When ordered Sr<sub>2.5</sub>Ca<sub>0.5</sub>Bi<sub>2</sub> (No. 12) is calculated with r2SCAN+rVV10, the DOS at E<sub>F</sub> is 0.020 per eV per atom.
We ran DFT (r2SCAN) on a (010)-oriented zirconium digermanide surface (No. 63) and found that its vacuum work function is 4.25 eV.
We ran r2SCAN with spin–orbit coupling on Hf<sub>3</sub>Mn<sub>2</sub>Cu (No. 123) and found that its μ<sub>orb</sub> of Mn (spins ∥ c) is -0.067 μ_B and its orbital moment per Mn atom (M ∥ a) is -0.029 μ_B.
When the Sn vacancy in Mg<sub>4</sub>SnSe<sub>6</sub> (No. 9) is calculated with r2SCAN+rVV10 with HSE06 band edges (remark: further charges may be stable), the PL FWHM (300 K, hole capture, initial charge -2) is 0.37 eV.
We ran r2SCAN+rVV10 on CaNi (R-3m) and found that its Ni–Ni nearest-neighbor distance is 2.26 Å and its shortest Ca–Ni bond length is 2.94 Å.
We ran r2SCAN+rVV10 on Ge<sub>2</sub>TeS<sub>2</sub> (No. 9) and found that its bulk modulus B is 7 GPa.
We ran DFT (r2SCAN) on lead dioxide (No. 12) and found that its F<sub>vib</sub>(50 K) is 55 meV atom⁻¹, its F<sub>vib</sub>(100 K) is 52 meV atom⁻¹, its F<sub>vib</sub>(200 K) is 39 meV atom⁻¹, its F<sub>vib</sub>(298 K) is 18 meV atom⁻¹, its F<sub>vib</sub>(600 K) is -86 meV atom⁻¹ and its F<sub>vib</sub>(1000 K) is -280 meV atom⁻¹.
We ran DFT (r2SCAN) on CaAg<sub>2</sub>Zn<sub>9</sub> (No. 166) and found that its intensity reflection coefficient at 450 nm is 68 %, its intensity reflection coefficient at 550 nm is 63 %, its intensity reflection coefficient at 633 nm is 63 % and its intensity reflection coefficient at 650 nm is 63 %.
We ran DFT (r2SCAN) on CeAsP<sub>4</sub> (No. 11) and found that its E above hull is 6 meV atom⁻¹, its atomization energy per atom is 4.03 eV/atom and its D<sub>calc</sub> is 4.17 g cm⁻³.
When a native Bi interstitial in Bi<sub>6</sub>WO<sub>12</sub> (No. 148) (in the growth that favours it most) is calculated with r2SCAN+rVV10 with HSE06 band edges, the defect formation energy at mid-gap is 2.88 eV.
When Fe<sub>2</sub>Pt (No. 227) is calculated with DFT (r2SCAN), the iron electric field gradient (V<sub>zz</sub>) is -8.55 ×10²¹ V/m², the asymmetry parameter of the electric field gradient at Fe is 0.00 and the platinum electric field gradient (V<sub>zz</sub>) is 0.00 ×10²¹ V/m².
When Ba<sub>2</sub>SrNbO<sub>6</sub> (No. 14) is calculated with DFT (r2SCAN), the C46 is 8.2 GPa.
When Sc2Ir5SiB2 (P4/mbm) is calculated with HSE06 with spin–orbit coupling, the electrical conductivity per relaxation time σ/τ of the undoped material at 300 K is 220 ×10¹⁸ per Ω m s, the electrical conductivity per relaxation time σ/τ of the undoped material at 600 K is 220 ×10¹⁸ per Ω m s and the electrical conductivity per relaxation time σ/τ of the undoped material at 900 K is 210 ×10¹⁸ per Ω m s.
We ran r2SCAN shifted to the HSE06 gap on LaBTeO<sub>5</sub> (No. 61) and found that its static refractive index n(0) is 1.94, its high-frequency dielectric constant is 3.76, its n(589 nm) is 1.98, its long-wavelength Δn is 0.051, its birefringence value (Δn) at λ = 589 nm is 0.054 and its V-number is 37.
When Nb3SBr4Cl3 (P3m1) is calculated with r2SCAN+rVV10, the formation energy is -1.38 eV/atom.
We ran r2SCAN+U on BiNiPaO<sub>6</sub> (No. 149) and found that its magnitude of the spin contribution to the nickel magnetic moment in the presence of SOC is 1.70 μ_B.